DFT results

Al1 Pd2 Y1 [P6_3/mmc], +3.38% [11-20]/[1-100] shear strain
functional: DFT (PBEsol)
lowest optical phonon at the zone centre (negative if imaginary): 75.26 cm⁻¹